DFT results

r²SCAN gives ZrTi5C6 (C2/m) a line resistivity at 8 nm linewidth and 300 K (square cross-section, r2SCAN with any spin-orbit coupling correction) of 46.7 micro-ohm cm, a Drude relaxation time at 300 K (r2SCAN, with any spin-orbit correction) of 24.6 fs, an electron-phonon resistivity at 77 K in the Ziman approximation of 0.58 micro-ohm cm, a r²SCAN intraband plasma frequency with spin-orbit coupling correction, if any of 3.65 eV, a temperature coefficient of the phonon-limited resistivity at 300 K (r2SCAN, with any spin-orbit correction) of 0.530 % per K and a resistivity anisotropy ρ_max/ρ_min (r2SCAN, with any spin-orbit correction) of 1.03.